Computed values

## triclinic C14H14N2O4 (No. 2)
r2SCAN+rVV10 results
Vzz at the N nucleus: -7.89 ×10²¹ V/m²
η of the EFG at N: 0.25
N quadrupolar coupling magnitude: 3.90 MHz
highest nuclear quadrupole resonance frequency of nitrogen: 3.17 MHz

## Mg8RhGa2 (C2/m)
r2SCAN results
spectral extent of optical hyperbolicity: 0.00 eV
average interband contribution to Im(ε) in the 800–2500 nm range: 38

## rhombohedral Hf2Co3Ir (No. 166)
r2SCAN results
Co quadrupolar coupling magnitude: 49.2 MHz
highest nuclear quadrupole resonance frequency of cobalt: 10.2 MHz

## colquiriite-type LiCaGaF6
r2SCAN results
remark: without LO-TO splitting
highest optical phonon frequency at Γ: 587 cm-1

## Ca2Ni2O5 (P4/mmm), +1.2% biaxial strain in the (110) plane
r2SCAN results
a: 3.678 Å
c-axis lattice parameter: 7.466 Å
mass density: 4.564 g cm⁻³
avg. NN distance rNN: 2.004 Å
shortest bond length from Ni to its first coordination sphere: 1.861 Å
longest Ni bond length in the first coordination shell: 1.883 Å

## orthorhombic NbCr2P (No. 63)
r2SCAN results
B0: 149 GPa

## tetragonal SrPt2Zn9 (No. 141)
r2SCAN results
free-carrier plasma energy without interband screening: 3.62 eV
smallest principal Drude plasma energy ħω_p: 3.54 eV
ħω of the lowest plasmon: 12.18 eV
Q_LSP (−ε′/ε″) at 633 nm: 0.59
total solar absorptance of an opaque surface: 31 %
daylight transmission at 10 nm thickness: 26 %

## tetragonal La2CoRuSi2 (No. 115)
r2SCAN results
CIE 1976 lightness: 74
colour parameter a*: -1
b* value: 3
chroma in the CIE L*a*b* colour space: 3